First-principles data

Crystal & Symmetry & Theory & Mean distance from the Cd site to its 6 nearest neighbours [Å] \\
\hline
ordered CdS$_{0.4}$Se$_{0.2}$Te$_{0.4}$ & C2/m & DFT-r2SCAN & 2.892 \\